{"compound": "Cu2GeSe3", "space_group": "Cc", "system": "temperature: 300", "method": "Boltzmann equation in PET-MAD, on a structure that the potential relaxed and DFT didn't", "remark": "without scattering by electrons", "lattice thermal conductivity along b at 300 K by the Boltzmann equation in a learned potential [W/(m K)]": 3.58, "lattice thermal conductivity along c at 300 K by the Boltzmann equation in a learned potential [W/(m K)]": 4.18, "experiment": "Cu2GeSe3 (Imm2): thermal conductivity 2.4 W/(m K) (polycrystal, 298 K)"}